Task: estimate the DFT (r2SCAN) result for ordered K₂Zr₀.₅Ti₀.₅O₃ [Cm, #8].
Answer: volume of the conventional unit cell 405.1 Å³ and number of atoms in the cell 24